CaPd3Si2 (C2/m) by r²SCAN => ρλ product along the least favorable axis 42.5 ×10⁻¹⁶ Ω m²
Mg5Ru (C2/m) by r²SCAN => elastic stiffness C11 82.9 GPa, elastic stiffness C12 46.1 GPa, elastic stiffness C13 23.0 GPa, elastic stiffness C22 101 GPa, elastic stiffness C23 45.9 GPa, elastic stiffness C33 78.4 GPa
AgGaSeS (Cc), holes by r²SCAN + spin-orbit coupling => max. power factor/τ (T = 300 K) 13 ×10¹⁰ W/(m K² s), max. power factor/τ (T = 600 K) 31 ×10¹⁰ W/(m K² s), max. power factor/τ (T = 900 K) 44 ×10¹⁰ W/(m K² s)
ZrTa2P (Cmcm) by r²SCAN => plasma energy 3.93 eV, rms band velocity at the Fermi level 5.07 ×10⁵ m/s, figure of merit ρ_0λ 17.0 ×10⁻¹⁶ Ω m², smallest principal plasma frequency 3.72 eV, plasma frequency along the direction where it is highest 4.13 eV, ρ × λ (best axis) 16.4 ×10⁻¹⁶ Ω m²
Y2InS (R-3m) by r²SCAN+rVV10 => mean atoms-in-molecules (AIM) basin volume for Y 17.0 Å^3, mean atoms-in-molecules (AIM) basin volume for In 38.7 Å^3, mean atoms-in-molecules (AIM) basin volume for S 26.4 Å^3
P4/mbm Nb3B2(100)/Pm-3m Ca3SnO(110) interface by r²SCAN+rVV10 => shortest film–substrate distance 2.55 Å, interface dipole 1.90 eV
MgAl2SiN4 (I-42m), aluminum-on-silicon antisite (Al_Si) by DD-RSH-CAM => transition level ε(0/−) measured from the VBM 1.54 eV, transition level ε(0/−) measured down from the CBM 3.96 eV
SrAg2SiS4 (I222) by r²SCAN => E_form -1.02 eV per atom
HfMnRu2 (P4/mmm) by r²SCAN => μ_0M_s 0.65 T, electron spin polarisation at ε_F 53 %
BaGeB2Se6 (P1), electrons by HSE06 + spin-orbit coupling => max. power factor/τ (T = 300 K) 17 ×10¹⁰ W/(m K² s), max. power factor/τ (T = 600 K) 25 ×10¹⁰ W/(m K² s), max. power factor/τ (T = 900 K) 25 ×10¹⁰ W/(m K² s)
CaV4O9(001) surface (P4/n), outermost layer Ca, subsurface 4 O and 4 V by r²SCAN+U => sphere-integrated magnetic moment of the topmost vanadium atoms 0.70 μB
Yb2AmTaO6 (P21/c) by r²SCAN => ρλ product along the least favorable axis 267 ×10⁻¹⁶ Ω m², spin polarization P of the electric current 100 %
HfNbAg2Ge4 (P4mm) by r²SCAN => magnitude of e²qQ/h at the Nb site 16.5 MHz, highest ν_NQR(Nb) 2.76 MHz, EFG V_zz (Ag) 3.63 ×10²¹ V/m², quadrupole asymmetry parameter for silver 0.00
FeSbO4 (I41md), +2.4% biaxial strain in the (001) plane by r²SCAN (remark: doubtful: the result may have an error that comes from the set-up or the analysis) => largest local spin magnetic moment μ_spin 4.021 μB
SrCu2SeS (Cmcm) by r²SCAN => colour parameter L* 65, a* value -1, yellowness (b*) 12, CIELAB chroma C* 12
Ba2NiRuTe6 (P2/m) by r²SCAN => calculated bandgap energy 0.00 eV
Cu2InGaTe4 (I-42m) by r²SCAN (remark: doubtful: the gap is so narrow that the bands may be inverted) => directional harmonic mean hole mass ⟨1/m_h*⟩⁻¹ 0.131 m₀
Ba4PtTi3O12 (P3m1) by r²SCAN shifted to the HSE06 gap => calculated absorption edge offset above E_g 0.35 eV, E_onset (direct absorption, α = 10/μm) 4.24 eV, direct absorption coefficient at 589 nm 0.00 per μm, η_max of an ideal 0.5 μm thick solar cell (direct transitions only) 5.1 %
Ni2VO3(PO4) (Cm), at T = 300 K by r²SCAN+U => frequency below which phonons contribute 50% of κ_L in 100 nm grains 80 cm^-1, frequency below which phonons contribute 90% of κ_L in 100 nm grains 224 cm^-1
boron carbide (Cmc21) by r²SCAN => mean atomic volume 7.2 Å³ per atom
CaLa4Si3O13 (P63) by r²SCAN => rigidity modulus 54.4 GPa, Young's modulus (Y) 142 GPa, lateral contraction ratio ν 0.31, density ρ 5.12 g/cm3, modulus of hydrostatic compression 121 GPa, Ranganathan–Ostoja-Starzewski anisotropy index 0.10
GaCl2 (Pnna) by r²SCAN and r²SCAN+rVV10 => highest infrared-active longitudinal optical mode frequency 394 cm^-1
Ca2Rh3AuSn4 (P-4m2) by r²SCAN => EFG V_zz (Ca) 0.93 ×10²¹ V/m², quadrupole asymmetry parameter for calcium 0.41, magnitude of e²qQ/h at the Ca site 0.919 MHz, highest ν_NQR(Ca) 0.193 MHz
Zr4Fe2In5 (P2/m) by r²SCAN (remark: metallic, and in good metals electrons carry most of the heat) => ratio of bulk modulus to shear modulus 1.70, longitudinal wave speed c_L 4.67 km/s, v_t 2.68 km/s, mean sound velocity v_m 2.98 km/s, Debye temp. 323 K, minimal lattice thermal conductivity (k_min) 0.74 W/m-K